{"compound": "Cr₃Ir", "space_group": "Pm3̄n", "method": "r2SCAN", "principal component of the electric field gradient at the chromium site [×10²¹ V/m²]": 3.11, "EFG asymmetry (Cr)": 0.00, "Cr quadrupolar coupling magnitude [MHz]": 11.3, "highest ν_NQR(Cr) [MHz]": 5.63}
{"compound": "Hf₂Rh₂Ag", "space_group": "P4/mbm", "method": "r2SCAN", "principal component of the electric field gradient at the silver site [×10²¹ V/m²]": 12.8, "EFG asymmetry (Ag)": 0.00}
{"compound": "layered perovskite BaLa₂In₂O₇", "method": "r2SCAN", "principal component of the electric field gradient at the barium site [×10²¹ V/m²]": -12.8, "EFG asymmetry (Ba)": 0.42, "Ba quadrupolar coupling magnitude [MHz]": 73.0, "highest ν_NQR(Ba) [MHz]": 37.6, "principal component of the electric field gradient at the lanthanum site [×10²¹ V/m²]": 9.12, "EFG asymmetry (La)": 0.73}
{"compound": "Sr₂RhF₈", "space_group": "C2/m", "method": "r2SCAN", "principal component of the electric field gradient at the strontium site [×10²¹ V/m²]": 6.80, "EFG asymmetry (Sr)": 0.17, "Sr quadrupolar coupling magnitude [MHz]": 50.1, "highest ν_NQR(Sr) [MHz]": 8.34, "principal component of the electric field gradient at the rhodium site [×10²¹ V/m²]": -21.1, "EFG asymmetry (Rh)": 0.50}
{"compound": "Cs₄Bi₂MnCl₁₂", "space_group": "R3̄m", "method": "r2SCAN+U+rVV10", "principal component of the electric field gradient at the bismuth site [×10²¹ V/m²]": -7.18, "EFG asymmetry (Bi)": 0.01, "Bi quadrupolar coupling magnitude [MHz]": 73.2, "highest ν_NQR(Bi) [MHz]": 12.2, "principal component of the electric field gradient at the manganese site [×10²¹ V/m²]": -0.061, "EFG asymmetry (Mn)": 0.04}
{"compound": "NaAlI₄", "space_group": "Pnma", "method": "r2SCAN+rVV10", "principal component of the electric field gradient at the sodium site [×10²¹ V/m²]": -0.35, "EFG asymmetry (Na)": 0.89, "Na quadrupolar coupling magnitude [MHz]": 0.884, "highest ν_NQR(Na) [MHz]": 0.497, "principal component of the electric field gradient at the aluminum site [×10²¹ V/m²]": 0.52, "EFG asymmetry (Al)": 0.96}
{"compound": "Ba₂ZnSbO₆", "space_group": "R3̄m", "method": "r2SCAN", "principal component of the electric field gradient at the antimony site [×10²¹ V/m²]": 1.00, "EFG asymmetry (Sb)": 0.03, "Sb quadrupolar coupling magnitude [MHz]": 13.2, "highest ν_NQR(Sb) [MHz]": 3.95}
{"compound": "beta-Ta₂H", "space_group": "C222", "method": "r2SCAN", "principal component of the electric field gradient at the tantalum site [×10²¹ V/m²]": -8.95, "EFG asymmetry (Ta)": 0.55, "Ta quadrupolar coupling magnitude [MHz]": 686, "highest ν_NQR(Ta) [MHz]": 142, "principal component of the electric field gradient at the hydrogen site [×10²¹ V/m²]": -0.47, "EFG asymmetry (H)": 0.33}
{"compound": "CaPtGa", "space_group": "Pnma", "method": "r2SCAN", "principal component of the electric field gradient at the calcium site [×10²¹ V/m²]": 1.28, "EFG asymmetry (Ca)": 0.03, "Ca quadrupolar coupling magnitude [MHz]": 1.27, "highest ν_NQR(Ca) [MHz]": 0.272, "principal component of the electric field gradient at the gallium site [×10²¹ V/m²]": 3.62, "EFG asymmetry (Ga)": 0.64}
{"compound": "SrNb₅O₈", "space_group": "P4/m", "method": "r2SCAN", "principal component of the electric field gradient at the strontium site [×10²¹ V/m²]": 1.89, "EFG asymmetry (Sr)": 0.00, "Sr quadrupolar coupling magnitude [MHz]": 13.9, "highest ν_NQR(Sr) [MHz]": 2.32}
{"compound": "MgCuAu₂", "space_group": "P4/mmm", "method": "r2SCAN", "principal component of the electric field gradient at the magnesium site [×10²¹ V/m²]": 0.02, "principal component of the electric field gradient at the copper site [×10²¹ V/m²]": 0.93, "EFG asymmetry (Cu)": 0.00, "Cu quadrupolar coupling magnitude [MHz]": 4.97, "highest ν_NQR(Cu) [MHz]": 2.49}
{"compound": "Tl₃Ac₂BiS₆", "space_group": "C2/m", "method": "r2SCAN+rVV10", "principal component of the electric field gradient at the bismuth site [×10²¹ V/m²]": -5.45, "EFG asymmetry (Bi)": 0.77, "Bi quadrupolar coupling magnitude [MHz]": 55.6, "highest ν_NQR(Bi) [MHz]": 8.81, "principal component of the electric field gradient at the actinium site [×10²¹ V/m²]": 15.1, "EFG asymmetry (Ac)": 0.14}
{"compound": "Ca₂FePt₃Si₄", "space_group": "P4̄m2", "method": "r2SCAN", "principal component of the electric field gradient at the calcium site [×10²¹ V/m²]": 1.00, "EFG asymmetry (Ca)": 0.01, "Ca quadrupolar coupling magnitude [MHz]": 0.988, "highest ν_NQR(Ca) [MHz]": 0.212, "EFG asymmetry (Fe)": 0.00}
{"compound": "Sc₆RhAg", "space_group": "I4/mmm", "method": "r2SCAN", "principal component of the electric field gradient at the rhodium site [×10²¹ V/m²]": -2.48, "EFG asymmetry (Rh)": 0.00, "principal component of the electric field gradient at the silver site [×10²¹ V/m²]": -2.89, "EFG asymmetry (Ag)": 0.00}
{"compound": "K₄U₃TiO₁₂", "space_group": "I4/mmm", "method": "r2SCAN+U", "principal component of the electric field gradient at the potassium site [×10²¹ V/m²]": -1.36, "EFG asymmetry (K)": 0.06, "K quadrupolar coupling magnitude [MHz]": 1.98, "highest ν_NQR(K) [MHz]": 0.993, "principal component of the electric field gradient at the titanium site [×10²¹ V/m²]": 5.31, "EFG asymmetry (Ti)": 0.00}
{"compound": "KCoTaS₃", "space_group": "P2₁/m", "method": "r2SCAN", "principal component of the electric field gradient at the potassium site [×10²¹ V/m²]": -1.91, "EFG asymmetry (K)": 0.34, "K quadrupolar coupling magnitude [MHz]": 2.78, "highest ν_NQR(K) [MHz]": 1.42, "principal component of the electric field gradient at the cobalt site [×10²¹ V/m²]": 3.86, "EFG asymmetry (Co)": 0.50}
{"compound": "Fr₃CrF₆", "space_group": "Fm3̄m", "method": "r2SCAN+U", "principal component of the electric field gradient at the chromium site [×10²¹ V/m²]": 0.00, "principal component of the electric field gradient at the fluorine site [×10²¹ V/m²]": 6.75, "EFG asymmetry (F)": 0.00}
{"compound": "Ti₄MoNi₃", "space_group": "Pmmm", "method": "r2SCAN", "principal component of the electric field gradient at the molybdenum site [×10²¹ V/m²]": -9.08, "EFG asymmetry (Mo)": 0.38, "Mo quadrupolar coupling magnitude [MHz]": 4.83, "highest ν_NQR(Mo) [MHz]": 1.41}
{"compound": "Mg₄NiCu", "space_group": "P4/mcc", "method": "r2SCAN", "principal component of the electric field gradient at the magnesium site [×10²¹ V/m²]": -1.65, "EFG asymmetry (Mg)": 0.75, "Mg quadrupolar coupling magnitude [MHz]": 7.93, "highest ν_NQR(Mg) [MHz]": 2.19, "principal component of the electric field gradient at the nickel site [×10²¹ V/m²]": -4.77, "EFG asymmetry (Ni)": 0.00}
{"compound": "Zr₄Ni", "space_group": "P1̄", "method": "r2SCAN", "principal component of the electric field gradient at the nickel site [×10²¹ V/m²]": 5.85, "EFG asymmetry (Ni)": 0.39, "Ni quadrupolar coupling magnitude [MHz]": 22.9, "highest ν_NQR(Ni) [MHz]": 11.7}
{"compound": "Rb₃Mn₂Br₄Cl₃", "space_group": "Immm", "method": "r2SCAN+U+rVV10", "principal component of the electric field gradient at the manganese site [×10²¹ V/m²]": 1.09, "EFG asymmetry (Mn)": 0.33, "Mn quadrupolar coupling magnitude [MHz]": 8.71, "highest ν_NQR(Mn) [MHz]": 2.56}
{"compound": "TaNbPd2", "space_group": "Pmmm", "method": "r2SCAN", "principal component of the electric field gradient at the tantalum site [×10²¹ V/m²]": -1.19, "EFG asymmetry (Ta)": 0.21, "Ta quadrupolar coupling magnitude [MHz]": 91.5, "highest ν_NQR(Ta) [MHz]": 19.5, "principal component of the electric field gradient at the niobium site [×10²¹ V/m²]": 0.79, "EFG asymmetry (Nb)": 0.70}
{"compound": "Zn₄Ga", "space_group": "C2/m", "method": "r2SCAN", "principal component of the electric field gradient at the gallium site [×10²¹ V/m²]": -9.36, "EFG asymmetry (Ga)": 0.39, "Ga quadrupolar coupling magnitude [MHz]": 38.7, "highest ν_NQR(Ga) [MHz]": 19.8}
{"compound": "Ba2ScPd3As4", "space_group": "P-4m2", "method": "r2SCAN", "principal component of the electric field gradient at the barium site [×10²¹ V/m²]": 1.41, "EFG asymmetry (Ba)": 0.87, "Ba quadrupolar coupling magnitude [MHz]": 8.05, "highest ν_NQR(Ba) [MHz]": 4.50, "principal component of the electric field gradient at the scandium site [×10²¹ V/m²]": 2.10, "EFG asymmetry (Sc)": 0.00}
{"compound": "V₄FeRu₅", "space_group": "P4/mmm", "method": "r2SCAN", "principal component of the electric field gradient at the iron site [×10²¹ V/m²]": 0.37, "EFG asymmetry (Fe)": 0.00}
{"compound": "Sr₂Ir₃PdAs₄", "space_group": "P4̄m2", "method": "r2SCAN", "principal component of the electric field gradient at the strontium site [×10²¹ V/m²]": -0.86, "EFG asymmetry (Sr)": 0.81, "Sr quadrupolar coupling magnitude [MHz]": 6.38, "highest ν_NQR(Sr) [MHz]": 1.00}
{"compound": "Sr₂AgGe", "space_group": "P2₁/m", "method": "r2SCAN", "principal component of the electric field gradient at the silver site [×10²¹ V/m²]": 15.8, "EFG asymmetry (Ag)": 0.83, "principal component of the electric field gradient at the germanium site [×10²¹ V/m²]": 4.37, "EFG asymmetry (Ge)": 0.79, "Ge quadrupolar coupling magnitude [MHz]": 20.7, "highest ν_NQR(Ge) [MHz]": 3.27}
{"compound": "ordered Rb₀.₂₅Li₀.₇₅NO₃", "space_group": "R32", "method": "r2SCAN", "principal component of the electric field gradient at the rubidium site [×10²¹ V/m²]": -6.12, "EFG asymmetry (Rb)": 0.00, "Rb quadrupolar coupling magnitude [MHz]": 19.8, "highest ν_NQR(Rb) [MHz]": 9.88, "principal component of the electric field gradient at the lithium site [×10²¹ V/m²]": 0.044, "EFG asymmetry (Li)": 0.39}
{"compound": "RbAgIBr6", "space_group": "Imm2", "method": "r2SCAN+rVV10", "principal component of the electric field gradient at the rubidium site [×10²¹ V/m²]": -1.02, "EFG asymmetry (Rb)": 0.74, "Rb quadrupolar coupling magnitude [MHz]": 3.30, "highest ν_NQR(Rb) [MHz]": 1.79, "principal component of the electric field gradient at the silver site [×10²¹ V/m²]": 4.52, "EFG asymmetry (Ag)": 0.04}
{"compound": "YIr2Ge4", "space_group": "Pnma", "method": "r2SCAN", "principal component of the electric field gradient at the yttrium site [×10²¹ V/m²]": 4.27, "EFG asymmetry (Y)": 0.36}
{"compound": "CoGaCrO₄", "space_group": "P4₁22", "method": "r2SCAN+U", "principal component of the electric field gradient at the cobalt site [×10²¹ V/m²]": 0.049, "EFG asymmetry (Co)": 0.49, "Co quadrupolar coupling magnitude [MHz]": 0.497, "highest ν_NQR(Co) [MHz]": 0.104, "principal component of the electric field gradient at the gallium site [×10²¹ V/m²]": -1.98, "EFG asymmetry (Ga)": 0.01}
{"compound": "LaTiIr2Al", "space_group": "I-4m2", "method": "r2SCAN", "principal component of the electric field gradient at the lanthanum site [×10²¹ V/m²]": 7.63, "EFG asymmetry (La)": 0.00, "La quadrupolar coupling magnitude [MHz]": 38.0, "highest ν_NQR(La) [MHz]": 8.15, "principal component of the electric field gradient at the titanium site [×10²¹ V/m²]": 1.73, "EFG asymmetry (Ti)": 0.00}